r²SCAN shifted to the HSE06 gap gives trigonal K3NaPd2F9 (P-3m1) a calculated optical absorption onset relative to Eg of 0.02 eV, a direct absorption onset at α = 10 μm⁻¹ of 1.42 eV and an ideal solar cell efficiency for a 0.5 μm thick absorber with direct absorption only of 27.2 %. r²SCAN shifted to the HSE06 gap + spin-orbit coupling gives hexagonal Rb6BiSb (P-6m2) a calculated optical absorption onset relative to Eg of 0.19 eV, a direct absorption onset at α = 10 μm⁻¹ of 1.48 eV, a direct optical absorption coefficient α at λ = 589 nm of 20 per μm and an ideal solar cell efficiency for a 0.5 μm thick absorber with direct absorption only of 2.2 %. r²SCAN+rVV10 shifted to the HSE06 gap gives hexagonal RbK4AuP2 (P63/mmc) a calculated optical absorption onset relative to Eg of 0.50 eV, a direct absorption onset at α = 10 μm⁻¹ of 2.28 eV, a direct optical absorption coefficient α at λ = 589 nm of 3.8 per μm and an ideal solar cell efficiency for a 0.5 μm thick absorber with direct absorption only of 20.9 %. r²SCAN shifted to the HSE06 gap predicts that orthorhombic SrYAuS3 (Cmcm) has a calculated optical absorption onset relative to Eg of 0.11 eV, a direct absorption onset at α = 10 μm⁻¹ of 3.53 eV, a direct optical absorption coefficient α at λ = 589 nm of 0.00 per μm and an ideal solar cell efficiency for a 0.5 μm thick absorber with direct absorption only of 8.9 %. r²SCAN shifted to the HSE06 gap + spin-orbit coupling predicts that trigonal Cs3BiSb2O6 (P-3m1) has a calculated optical absorption onset relative to Eg of 0.07 eV, a direct absorption onset at α = 10 μm⁻¹ of 3.06 eV, a direct optical absorption coefficient α at λ = 589 nm of 2.5 per μm and an ideal solar cell efficiency for a 0.5 μm thick absorber with direct absorption only of 25.6 %. r²SCAN shifted to the HSE06 gap predicts that orthorhombic In2IrO6 (Pnnm) has a calculated optical absorption onset relative to Eg of 0.13 eV, a direct absorption onset at α = 10 μm⁻¹ of 2.14 eV, a direct optical absorption coefficient α at λ = 589 nm of 7.4 per μm and an ideal solar cell efficiency for a 0.5 μm thick absorber with direct absorption only of 25.0 %. r²SCAN+rVV10 shifted to the HSE06 gap predicts that orthorhombic Ba2Sn3Sb6 (Pnma) has a calculated optical absorption onset relative to Eg of 0.12 eV, a direct absorption onset at α = 10 μm⁻¹ of 0.97 eV, a direct optical absorption coefficient α at λ = 589 nm of 49 per μm and an ideal solar cell efficiency for a 0.5 μm thick absorber with direct absorption only of 4.8 %. r²SCAN+U+rVV10 shifted to the HSE06 gap gives monoclinic InCrI6 (C2) a calculated optical absorption onset relative to Eg of 0.12 eV, a direct absorption onset at α = 10 μm⁻¹ of 2.34 eV, a direct optical absorption coefficient α at λ = 589 nm of 0.00 per μm and an ideal solar cell efficiency for a 0.5 μm thick absorber with direct absorption only of 17.5 %. r²SCAN shifted to the HSE06 gap predicts that HgAsO3 (P-31m) has a calculated optical absorption onset relative to Eg of 0.36 eV, a direct absorption onset at α = 10 μm⁻¹ of 4.02 eV, a direct optical absorption coefficient α at λ = 589 nm of 0.00 per μm and an ideal solar cell efficiency for a 0.5 μm thick absorber with direct absorption only of 4.9 %. r²SCAN+U shifted to the HSE06 gap predicts that monoclinic NiTaO4 (P2/c) has a calculated optical absorption onset relative to Eg of 0.33 eV, a direct absorption onset at α = 10 μm⁻¹ of 1.95 eV, a direct optical absorption coefficient α at λ = 589 nm of 20 per μm and an ideal solar cell efficiency for a 0.5 μm thick absorber with direct absorption only of 19.7 %. r²SCAN+U shifted to the HSE06 gap gives Li3Ni4FeO8 (P-1) a calculated optical absorption onset relative to Eg of 0.65 eV, a direct absorption onset at α = 10 μm⁻¹ of 2.42 eV, a direct optical absorption coefficient α at λ = 589 nm of 0.00 per μm and an ideal solar cell efficiency for a 0.5 μm thick absorber with direct absorption only of 11.7 %. r²SCAN+rVV10 shifted to the HSE06 gap gives monoclinic CrUSe4 (P2/m) a calculated optical absorption onset relative to Eg of 0.41 eV, a direct absorption onset at α = 10 μm⁻¹ of 2.09 eV, a direct optical absorption coefficient α at λ = 589 nm of 11 per μm and an ideal solar cell efficiency for a 0.5 μm thick absorber with direct absorption only of 21.6 %. r²SCAN+U shifted to the HSE06 gap predicts that triclinic Ac4Co3FeO12 (P-1) has a calculated optical absorption onset relative to Eg of 0.48 eV, a direct absorption onset at α = 10 μm⁻¹ of 2.36 eV, a direct optical absorption coefficient α at λ = 589 nm of 0.00 per μm and an ideal solar cell efficiency for a 0.5 μm thick absorber with direct absorption only of 12.1 %. r²SCAN+U shifted to the HSE06 gap gives monoclinic V3O5F (Pc) a calculated optical absorption onset relative to Eg of 0.02 eV, a direct absorption onset at α = 10 μm⁻¹ of 1.78 eV, a direct optical absorption coefficient α at λ = 589 nm of 18 per μm and an ideal solar cell efficiency for a 0.5 μm thick absorber with direct absorption only of 28.5 %. r²SCAN shifted to the HSE06 gap predicts that tetragonal CaCuN (P42/mmc) has a calculated optical absorption onset relative to Eg of 0.07 eV, a direct absorption onset at α = 10 μm⁻¹ of 1.75 eV, a direct optical absorption coefficient α at λ = 589 nm of 20 per μm and an ideal solar cell efficiency for a 0.5 μm thick absorber with direct absorption only of 30.7 %. r²SCAN+rVV10 shifted to the HSE06 gap gives hexagonal AgBiTeSe (P63mc) a calculated optical absorption onset relative to Eg of 0.01 eV, a direct absorption onset at α = 10 μm⁻¹ of 1.52 eV, a direct optical absorption coefficient α at λ = 589 nm of 44 per μm and an ideal solar cell efficiency for a 0.5 μm thick absorber with direct absorption only of 32.5 %. r²SCAN+rVV10 shifted to the HSE06 gap predicts that Na2AgSnCl8 (P-1) has a calculated optical absorption onset relative to Eg of 0.04 eV, a direct absorption onset at α = 10 μm⁻¹ of 1.65 eV, a direct optical absorption coefficient α at λ = 589 nm of 2.6 per μm and an ideal solar cell efficiency for a 0.5 μm thick absorber with direct absorption only of 21.1 %. r²SCAN+rVV10 shifted to the HSE06 gap predicts that monoclinic Cs3Sr2USe6 (C2/m) has a calculated optical absorption onset relative to Eg of 0.31 eV, a direct absorption onset at α = 10 μm⁻¹ of 2.87 eV, a direct optical absorption coefficient α at λ = 589 nm of 0.00 per μm and an ideal solar cell efficiency for a 0.5 μm thick absorber with direct absorption only of 8.8 %. r²SCAN+rVV10 shifted to the HSE06 gap predicts that rhombohedral SrMgBiI (R-3m) has a calculated optical absorption onset relative to Eg of 0.18 eV, a direct absorption onset at α = 10 μm⁻¹ of 2.77 eV, a direct optical absorption coefficient α at λ = 589 nm of 2.0 per μm and an ideal solar cell efficiency for a 0.5 μm thick absorber with direct absorption only of 19.7 %. r²SCAN+rVV10 shifted to the HSE06 gap predicts that C9H6Cl4N4O2 (P-1) has a calculated optical absorption onset relative to Eg of 0.09 eV, a direct absorption onset at α = 10 μm⁻¹ of 2.00 eV, a direct optical absorption coefficient α at λ = 589 nm of 16 per μm and an ideal solar cell efficiency for a 0.5 μm thick absorber with direct absorption only of 10.6 %. r²SCAN shifted to the HSE06 gap gives triclinic Y3CuO6 (P-1) a calculated optical absorption onset relative to Eg of 0.30 eV, a direct absorption onset at α = 10 μm⁻¹ of 2.87 eV, a direct optical absorption coefficient α at λ = 589 nm of 0.00 per μm and an ideal solar cell efficiency for a 0.5 μm thick absorber with direct absorption only of 9.9 %. r²SCAN+rVV10 shifted to the HSE06 gap gives rhombohedral Rb3Au3As2 (R-3m) a calculated optical absorption onset relative to Eg of 0.21 eV, a direct absorption onset at α = 10 μm⁻¹ of 2.39 eV, a direct optical absorption coefficient α at λ = 589 nm of 4.4 per μm and an ideal solar cell efficiency for a 0.5 μm thick absorber with direct absorption only of 21.3 %. r²SCAN+rVV10 shifted to the HSE06 gap gives FrCuBr3 (I4/mmm) a calculated optical absorption onset relative to Eg of 0.04 eV, a direct absorption onset at α = 10 μm⁻¹ of 0.50 eV and an ideal solar cell efficiency for a 0.5 μm thick absorber with direct absorption only of 12.3 %. r²SCAN shifted to the HSE06 gap predicts that monoclinic AgAsS2 (C2/c) has a calculated optical absorption onset relative to Eg of 0.09 eV, a direct absorption onset at α = 10 μm⁻¹ of 2.18 eV, a direct optical absorption coefficient α at λ = 589 nm of 7.3 per μm and an ideal solar cell efficiency for a 0.5 μm thick absorber with direct absorption only of 29.0 %. r²SCAN shifted to the HSE06 gap gives hexagonal EuSnSi3O9 (P-6c2) a calculated optical absorption onset relative to Eg of 0.09 eV, a direct absorption onset at α = 10 μm⁻¹ of 5.41 eV, a direct optical absorption coefficient α at λ = 589 nm of 0.00 per μm and an ideal solar cell efficiency for a 0.5 μm thick absorber with direct absorption only of 14.2 %. r²SCAN+rVV10 shifted to the HSE06 gap gives Na2LiSb (P63/mmc) a calculated optical absorption onset relative to Eg of 0.10 eV, a direct absorption onset at α = 10 μm⁻¹ of 2.40 eV, a direct optical absorption coefficient α at λ = 589 nm of 3.5 per μm and an ideal solar cell efficiency for a 0.5 μm thick absorber with direct absorption only of 28.4 %. r²SCAN shifted to the HSE06 gap predicts that monoclinic LiSrGaP2 (C2/m) has a calculated optical absorption onset relative to Eg of 0.17 eV, a direct absorption onset at α = 10 μm⁻¹ of 2.89 eV, a direct optical absorption coefficient α at λ = 589 nm of 3.7 per μm and an ideal solar cell efficiency for a 0.5 μm thick absorber with direct absorption only of 25.8 %. r²SCAN shifted to the HSE06 gap gives rhombohedral AuRhF6 (R-3) a calculated optical absorption onset relative to Eg of 0.00 eV, a direct absorption onset at α = 10 μm⁻¹ of 1.51 eV, a direct optical absorption coefficient α at λ = 589 nm of 66 per μm and an ideal solar cell efficiency for a 0.5 μm thick absorber with direct absorption only of 30.1 %. r²SCAN shifted to the HSE06 gap + spin-orbit coupling gives orthorhombic K2ZnPo2 (Ibam) a calculated optical absorption onset relative to Eg of 0.12 eV, a direct absorption onset at α = 10 μm⁻¹ of 2.26 eV, a direct optical absorption coefficient α at λ = 589 nm of 6.0 per μm and an ideal solar cell efficiency for a 0.5 μm thick absorber with direct absorption only of 30.4 %. r²SCAN+U shifted to the HSE06 gap predicts that orthorhombic CuNi3O4 (Cmmm) has a calculated optical absorption onset relative to Eg of 0.58 eV, a direct absorption onset at α = 10 μm⁻¹ of 3.12 eV, a direct optical absorption coefficient α at λ = 589 nm of 0.00 per μm and an ideal solar cell efficiency for a 0.5 μm thick absorber with direct absorption only of 3.1 %. r²SCAN shifted to the HSE06 gap gives orthorhombic LaPr2SmO4Se3 (Amm2) (remark: 4f levels left out) a calculated optical absorption onset relative to Eg of 0.18 eV, a direct absorption onset at α = 10 μm⁻¹ of 2.56 eV, a direct optical absorption coefficient α at λ = 589 nm of 0.00 per μm and an ideal solar cell efficiency for a 0.5 μm thick absorber with direct absorption only of 12.3 %. r²SCAN shifted to the HSE06 gap predicts that orthorhombic YScSe3 (Cmcm) has a calculated optical absorption onset relative to Eg of 1.05 eV, a direct absorption onset at α = 10 μm⁻¹ of 2.71 eV, a direct optical absorption coefficient α at λ = 589 nm of 4.3 per μm and an ideal solar cell efficiency for a 0.5 μm thick absorber with direct absorption only of 9.3 %.